At the r2SCAN+U+rVV10 level, monoclinic NaMn5Cl12 (space group C2/m) shows an in-plane hole effective mass of 18 m_0, a density of states effective mass of holes of 8.1 m_0, a hole effective density of states (Nv) at 300 K of 5.8e+20 per cm³, an energy separation to the next valence band of the same spin of 0.06 eV and a magnitude of the VBM offset between spin channels of 1.03 eV. According to r²SCAN, orthorhombic YSc2Ir (space group Pnma) has a ρλ product along the least favorable axis of 32.3 ×10⁻¹⁶ Ω m² and a spin polarisation of the current of -18 %.